Q: What does r2SCAN meta-GGA give for Cr3BC (space group Cmcm, no. 63)?
A: The volume of the conventional unit cell is 186.0 Å³ and the number of atoms in the cell is 20.

Task: estimate the HSE06 hybrid DFT result for InSr2SbO6 (space group C2/m, no. 12).
Answer: cell volume 266.6 Å³ and number of formula units Z 2

Task: estimate the HSE06 hybrid DFT result for ScY2LaO6 (space group Cm, no. 8).
Answer: volume of the unit cell 277.8 Å³, number of formula units Z 2 and volume per atom 13.89 Å³

Q: What does DFT (PBEsol) give for Hf2ReRh (space group P4/mmm)?
A: The conventional cell volume is 67.40 Å³ and the number of formula units Z is 1.

Task: estimate the RPBE result for vacancy-ordered double perovskite Rb2TiCl6 (space group Fm-3m).
Answer: cell volume (Z = 4) 1227 Å³

Task: estimate the LAK result for zincblende HgSe (space group F-43m, no. 216).
Answer: unit cell volume (Z = 4) 250.9 Å³

Task: estimate the AM05 result for InCu2 (space group P4/nmm, no. 129).
Answer: unit cell volume (6 atoms) 92.46 Å³

Q: What does r2SCAN meta-GGA give for Li3Ru4O9 (space group C2/m)?
A: The unit-cell volume (32 atoms) is 319.4 Å³ and the volume per atom is 9.980 Å³.

Task: estimate the r2SCAN+rVV10 result for CuMo3Se4 (space group P-1).
Answer: cell volume 307.7 Å³ and number of formula units Z 2

Task: estimate the r2SCAN+rVV10 result for Sn8Zn4Cd3VSb16 (space group P1, no. 1).
Answer: unit-cell volume 1039 Å³, number of formula units Z 1 and volume per atom 32.47 Å³

Task: estimate the PET-OMAD-S (machine-learned potential) result for wurtzite ZnTe.
Answer: unit cell volume (4 atoms) 112.1 Å³

Task: estimate the r2SCAN+U result for NiCu2Rb3F9 (space group P-3m1, no. 164).
Answer: unit-cell volume (15 atoms) 202.5 Å³ and volume per atom 13.50 Å³

Task: estimate the r2SCAN meta-GGA result for Fe2Ca2O7 (space group Fd-3m, no. 227).
Answer: unit cell volume (Z = 8) 953.9 Å³

Q: What does r2SCAN meta-GGA give for ZnCa2Sr (space group P4mm, no. 99)?
A: The cell volume V is 144.2 Å³, the number of atoms in the cell is 4 and the volume per atom is 36.05 Å³.

Task: estimate the r2SCAN meta-GGA result for L21 GaHfCo2.
Answer: unit cell volume (16 atoms) 218.2 Å³

Task: estimate the PET-OMAD-S (machine-learned potential) result for Cd5S4Se (space group R3m, no. 160).
Answer: unit cell volume (hexagonal axes) 761.6 Å³, number of formula units Z 3 and volume per atom 25.39 Å³

Q: What does WC give for SrS3 (space group Aea2, no. 41)?
A: The unit cell volume (Z = 4) is 383.5 Å³ and the volume per atom is 23.97 Å³.

Task: estimate the DFT (PBEsol) result for RhCoW2 (space group P1, no. 1).
Answer: conventional cell volume (Z = 1) 54.62 Å³

Q: What does revPBE+D3 give for B2 PtSc (space group Pm-3m, no. 221)?
A: The unit cell volume is 34.02 Å³ and the number of atoms in the cell is 2.

Task: estimate the vdW-DF2 result for Zr2NbCo2 (space group Immm).
Answer: cell volume V (10 atoms) 180.7 Å³

Q: What does DFT-LDA give for IF3 (space group Cmc21, no. 36) (remark: doubtful)?
A: The unit cell volume (Z = 4) is 248.8 Å³ and the volume per atom is 15.55 Å³.

Task: estimate the RPBE+D3 result for zincblende InP (space group F-43m, no. 216).
Answer: conventional cell volume 208.8 Å³ and number of formula units Z 4

Q: What does PET-MAD-S 1.6 (machine-learned potential) give for Fr2RbBiH5F (space group I4mm)?
A: The cell volume (20 atoms) is 483.8 Å³.

Task: estimate the DFT (PBE) result for Ge2As2O (space group Cmc21, no. 36).
Answer: conventional cell volume (Z = 4) 456.7 Å³